With r2SCAN, we obtain for AmOBr in P4/nmm an energy above hull of 0.0 meV/atom, a cohesive energy of 4.91 eV/atom, a states at Fermi level of 0.31 per eV per atom, an unenhanced Sommerfeld coefficient of 2.16 mJ/(mol K²), a density of 8.56 g/cm³ and a formation energy with spin-orbit coupling of -2.820 eV/atom. Experiment gives it a formation enthalpy of -887 kJ/mol (298 K).

Calculations on Fe₃Rh₂Pt in P4/mmm with r2SCAN yield an energy above hull of 39 meV/atom, a cohesive energy of 5.32 eV/atom, a states at Fermi level of 0.52 per eV per atom, an unenhanced Sommerfeld coefficient of 7.32 mJ/(mol K²), a density of 11.71 g/cm³ and a formation energy with spin-orbit coupling of -0.224 eV/atom.

Calculations on Ta₅Ru₆Ge in Immm with r2SCAN yield an energy above hull of 24 meV/atom, a cohesive energy of 7.20 eV/atom, a states at Fermi level of 0.78 per eV per atom, an unenhanced Sommerfeld coefficient of 22.1 mJ/(mol K²), a density of 14.3 g/cm³ and a formation energy with spin-orbit coupling of -0.419 eV/atom.

With r2SCAN, we obtain for MnFe₂AuN in P4/mmm an energy above hull of 34 meV/atom, a cohesive energy of 4.37 eV/atom, a states at Fermi level of 0.36 per eV per atom, an unenhanced Sommerfeld coefficient of 4.25 mJ/(mol K²), a density of 10.38 g/cm³ and a formation energy with spin-orbit coupling of -0.230 eV/atom.